1. Cu1 O5 Sb1 Zr1 (space group Pc): r²SCAN+rVV10 unit-cell volume (Z = 8) 734.7 Å³
2. RhAl3 (space group P63/mmc): r²SCAN+D3(BJ) volume of the conventional unit cell (Z = 2) 119.7 Å³
3. TiV4Mo (space group F-43m): r²SCAN unit cell volume (24 atoms) 345.6 Å³
4. XeNO3F (space group P21/c): r²SCAN+rVV10 conventional cell volume 378.7 Å³, number of atoms in the cell 24
5. In1 Sb1 Se1 (space group C2/m): r²SCAN+rVV10 volume of the unit cell (12 atoms) 341.0 Å³
6. PdPt5 intermetallic (space group C2/m): GGA-PBEsol unit cell volume 179.0 Å³, number of formula units Z 2
7. bismuth iron iridium oxide BiFeIrO6 (space group P312): r²SCAN+U volume of the unit cell (9 atoms) 113.2 Å³
8. ThPtAl intermetallic (space group P-62m): r²SCAN unit cell volume (Z = 3) 192.3 Å³
9. rubidium sodium selenide RbNaSe (space group Pnma): r²SCAN+rVV10 unit cell volume (12 atoms) 352.1 Å³
10. thorium tantalum nitride ThTaN3 (space group Pm-3m): GGA-PBE cell volume 66.90 Å³, number of formula units Z 1
11. TiPd intermetallic (space group P4/nmm): r²SCAN unit cell volume 63.02 Å³, number of atoms in the cell 4
12. CdSnS2 (space group Pmmm): PET-OMat-S (machine-learned potential) volume of the conventional unit cell (Z = 3) 275.2 Å³
13. NpN (space group Fm-3m): GGA-PBEsol unit cell volume 110.3 Å³, number of atoms in the cell 8
14. yttrium scandium sulfide YScS2 (space group P4/mmm): LDA unit cell volume 73.83 Å³, number of atoms in the cell 4
15. B1 In1 N2 (space group P-6m2): rev-vdW-DF2 volume of the conventional unit cell 154.2 Å³, number of formula units Z 3
16. Laves phase Mg2Cu3Si: r²SCAN unit cell volume 167.8 Å³, number of atoms in the cell 12, volume per atom 13.98 Å³